{"formula": "PtCu2Al", "sg": "Fm-3m", "xc": "WC", "unit cell volume (16 atoms) [Å³]": 209.8}
{"formula": "PtCo2NiGe4", "sg": "Pm", "xc": "PBEsol", "cell volume V [Å³]": 109.4, "number of atoms in the cell": 8}
{"formula": "CuGaAlO3(OH)", "sg": "Pmn21", "xc": "r2SCAN+D4", "volume of the unit cell [Å³]": 147.2, "number of atoms in the cell": 16}
{"formula": "TaNi7", "sg": "Fm-3m", "xc": "EAM (force field)", "unit cell volume (32 atoms) [Å³]": 366.4}
{"formula": "NbMoCu2Al4", "sg": "P-4m2", "xc": "LDA", "unit cell volume [Å³]": 113.3, "number of formula units Z": 1, "volume per atom [Å³]": 14.16}
{"formula": "demicheleite-(I) (BiSI)", "sg": "Pnma", "xc": "PBEsol", "unit cell volume [Å³]": 360.0, "number of formula units Z": 4}
{"formula": "CsSmCdTe3", "sg": "Cmcm", "xc": "PBE", "unit cell volume (Z = 4) [Å³]": 962.4}
{"formula": "Mn4Fe5Si3", "sg": "Imm2", "xc": "PBEsol", "conventional cell volume (24 atoms) [Å³]": 252.9, "volume per atom [Å³]": 10.54}